DFT results

AlB2-type zirconium boride, [0001], [1-100] shear strain component = +1.5%
functional: PBEsol
calculated band-gap energy: 0.0 eV